Computed values

Q: What does r²SCAN+rVV10 with HSE06 band edges give for MoTeS on Mo0.25W0.75Se2?
A: The electron barrier from Mo₀.₂₅W₀.₇₅Se₂ into MoTeS is -1.11 eV.

Task: estimate the r²SCAN+rVV10 with HSE06 band edges result for a CaFI/MoSSe van der Waals heterostructure.
Answer: electron barrier from MoSSe into CaFI 1.84 eV